DFT results

According to r2SCAN+rVV10, GdDyCCl2 [P3m1] has a site-projected moment m(Gd), neglecting Dy-4f moments of 6.95 μ_B and a site-projected moment m(C), neglecting Dy-4f moments of -0.09 μ_B.